DFT results

## Sc2BiTe (R3m)
r²SCAN+rVV10 results
unit-cell volume (hexagonal axes, 12 atoms): 316.1 Å³
volume per atom: 26.34 Å³

## MnAgCu2 (R-3m)
SevenNet-l3i5 (machine-learned potential) results
unit-cell volume (hexagonal axes): 170.6 Å³
number of formula units Z: 3

## Sr$_{4}$GeSe$_{5}$ (No. 79)
DFT-HSE06 results
unit-cell volume: 594.0 Å³
number of atoms in the cell: 20

## rhombohedral potassium iodate (No. 160)
DFT-PBE results
unit-cell volume (hexagonal axes): 286.1 Å³
number of formula units Z: 3

## Zn$_{9}$Ni$_{2}$Ca$_{3}$ (No. 71)
DFT-r2SCAN results
unit-cell volume (Z = 2): 484.1 Å³

## Ge$_{2}$Sb$_{2}$Se$_{5}$ (No. 8)
DFT (LDA) results
unit-cell volume (18 atoms): 442.6 Å³
volume per atom: 24.59 Å³

## magnesium metavanadate (MgV$_{2}$O$_{6}$) (No. 12)
DFT-PBE results
unit-cell volume (Z = 2): 247.5 Å³
volume per atom: 13.75 Å³

## GaMgSbTe (No. 160)
r²SCAN+rVV10 results
unit-cell volume (hexagonal axes): 371.5 Å³
number of atoms in the cell: 12
volume per atom: 30.96 Å³

## Mg2Zn3STe4 (R3m)
vdW-DF-cx results
unit-cell volume (hexagonal axes, 30 atoms): 881.9 Å³

## KInTe$_{2}$O$_{6}$ (No. 62)
DFT-HSE06 results
unit-cell volume: 672.0 Å³
number of atoms in the cell: 40

## K2TeCl4Br2 (I4/mmm)
DFT-r2SCAN results
unit-cell volume: 560.1 Å³
number of atoms in the cell: 18

## Sr2AgHg (Amm2)
r²SCAN+rVV10 results
unit-cell volume (Z = 2): 255.0 Å³

## BeCsBr$_{3}$ (No. 12)
DFT-r2SCAN results
unit-cell volume (20 atoms): 673.6 Å³

## rhombohedral AlTiO3 (R3c, rhombohedral)
PET-OMat-S (machine-learned potential) results
unit-cell volume (hexagonal axes): 292.5 Å³
number of atoms in the cell: 30

## trigonal Zn3SSeTe (P3m1, trigonal)
SevenNet-0 (machine-learned potential) results
unit-cell volume: 120.9 Å³
number of formula units Z: 1

## 3C-aluminum nitride
DFT-HSE06 results
unit-cell volume: 83.20 Å³
number of formula units Z: 4

## La$_{3}$S$_{2}$F$_{2}$ (No. 166)
DFT-r2SCAN results
unit-cell volume (hexagonal axes, Z = 3): 455.1 Å³

## Nb$_{3}$TaB$_{4}$ (No. 221)
r²SCAN+D3(BJ) results
unit-cell volume: 96.29 Å³
number of formula units Z: 1

## Zn$_{2}$Pd$_{2}$Ca (No. 139)
DFT-r2SCAN results
unit-cell volume: 186.8 Å³
number of formula units Z: 2

## Tc12Fe17 (I-43m)
DFT-r2SCAN results
unit-cell volume (58 atoms): 780.1 Å³
volume per atom: 13.45 Å³

## silica (SiO$_{2}$) (No. 1)
BKS (force field) results
unit-cell volume: 211.7 Å³
number of formula units Z: 4

## ZrBaTe$_{3}$ (No. 194)
MACE-MPA-0 (machine-learned potential) results
unit-cell volume (10 atoms): 343.5 Å³

## In$_{3}$ScN$_{4}$ (No. 221)
MACE-MPA-0+D3(BJ) (machine-learned potential) results
unit-cell volume: 98.97 Å³
number of formula units Z: 1

## TiAu$_{2}$Cu$_{2}$O$_{4}$ (No. 2)
r²SCAN+U results
unit-cell volume: 447.5 Å³
number of atoms in the cell: 36

## AlGa$_{2}$ZnBa (No. 119)
DFT (LDA) results
unit-cell volume (10 atoms): 208.9 Å³

## In$_{3}$CuSb$_{2}$Te$_{2}$ (No. 115)
PET-OMAD-S (machine-learned potential) results
unit-cell volume (8 atoms): 257.0 Å³

## Bi$_{2}$Sn$_{12}$CdIr$_{11}$Ni$_{2}$ (No. 164)
DFT-r2SCAN results
unit-cell volume: 560.6 Å³
number of formula units Z: 1

## Ni$_{3}$Pt$_{4}$IrSi$_{4}$ (No. 6)
DFT-PBEsol results
unit-cell volume (Z = 1): 154.1 Å³

## V$_{3}$TiSi$_{2}$C$_{6}$ (No. 156)
BEEF-vdW results
unit-cell volume (Z = 1): 138.1 Å³
volume per atom: 11.50 Å³

## CaV2O6 (C2/c)
DFT-r2SCAN results
unit-cell volume: 575.2 Å³
number of formula units Z: 4
volume per atom: 15.98 Å³

## Zr$_{2}$GeAsTe$_{2}$ (No. 115)
r²SCAN+rVV10 results
unit-cell volume (6 atoms): 142.1 Å³

## Fr2CuAgS4 (Amm2)
HISS results
unit-cell volume: 605.5 Å³
number of formula units Z: 2